crystal	space group	functional	result
HfTiRh	P4/nmm, #129	r2SCAN	interband imaginary permittivity ε″ at 3 eV 15; interband imaginary permittivity ε″ at 5 eV 10
Ti2GeSi3	Pmmn, #59	r2SCAN	energy below which phonons contribute half of the electrical resistivity at 77 K 21 meV